HfZrTi2N4 (P4/mmm, tetragonal) | MACE-MPA-0 (machine-learned potential) | minimum optical phonon frequency ω_min at the Γ point (imaginary modes negative): 95.62 cm^-1
NiCu2Al (F-43m, cubic) | EAM (force field) | minimum optical phonon frequency ω_min at the Γ point (imaginary modes negative): 168.9 cm^-1
half-Heusler ZrNiGe (F-43m) | PBEsol | minimum optical phonon frequency ω_min at the Γ point (imaginary modes negative): 218.2 cm^-1 | optical birefringence (extraordinary minus ordinary): 0.000
YInN2 (P3m1, trigonal) | PBEsol | minimum optical phonon frequency ω_min at the Γ point (imaginary modes negative): 104.0 cm^-1
alpha-CuGaO2 | PBEsol | minimum optical phonon frequency ω_min at the Γ point (imaginary modes negative): 130.6 cm^-1 | orientation-averaged phonon thermal conductivity at room temperature: 27.75 W/m-K | phonon thermal conductivity perpendicular to the c-axis at room temperature: 20.90 W/m-K | orientation-averaged phonon thermal conductivity at room temperature for isotopically pure material: 28.25 W/m-K
ordered ZnS0.5Se0.5 (P-4m2, tetragonal) | PBE | minimum optical phonon frequency ω_min at the Γ point (imaginary modes negative): 79.26 cm^-1
GaBP2 (P3m1, trigonal) | PBEsol | minimum optical phonon frequency ω_min at the Γ point (imaginary modes negative): 114.5 cm^-1
layered LiNbO2, at 4 GPa | PBEsol | minimum optical phonon frequency ω_min at the Γ point (imaginary modes negative): 76.97 cm^-1 | orientation-averaged phonon thermal conductivity at room temperature: 29.39 W/m-K | phonon thermal conductivity perpendicular to the c-axis at room temperature: 40.49 W/m-K
w-BN, +2% biaxial strain in the (10-10) plane | revPBE+D3(BJ) | minimum optical phonon frequency ω_min at the Γ point (imaginary modes negative): 474.4 cm^-1
TiRuIrAl (P4mm, tetragonal), +3% uniaxial strain along [001], other dimensions held | PBEsol | minimum optical phonon frequency ω_min at the Γ point (imaginary modes negative): 134.6 cm^-1
antifluorite Na2Te | r2SCAN | minimum optical phonon frequency ω_min at the Γ point (imaginary modes negative): 141.5 cm^-1
BeCu2S2 (I4/mmm, tetragonal) | PET-OMat-S (machine-learned potential) | minimum optical phonon frequency ω_min at the Γ point (imaginary modes negative): -338.3 cm^-1
white tin (Sn), +4.5% biaxial strain in the (001) plane | PBE | minimum optical phonon frequency ω_min at the Γ point (imaginary modes negative): 34.47 cm^-1
AgZnN (F-43m, cubic) | PBEsol | minimum optical phonon frequency ω_min at the Γ point (imaginary modes negative): -212.4 cm^-1
Ti3CdC (Pm-3m, cubic) | r2SCAN | minimum optical phonon frequency ω_min at the Γ point (imaginary modes negative): 162.5 cm^-1 | λ: 0.295 | electron MFP at room temperature: 4.427 nm
MgAl2S4 (Fd-3m) | PBEsol | minimum optical phonon frequency ω_min at the Γ point (imaginary modes negative): 128.7 cm^-1 | orientation-averaged phonon thermal conductivity at room temperature: 10.79 W/m-K | orientation-averaged phonon thermal conductivity at room temperature for isotopically pure material: 10.87 W/m-K